{"formula": "trigonal La2O2(CN2)", "sg": "P-3m1", "xc": "r2SCAN meta-GGA", "hydrostatic pressure coefficient of the energy gap [meV/GPa]": 41.6, "calculated V(dE_g/dV) [eV]": -4.36, "bulk modulus B [GPa]": 105}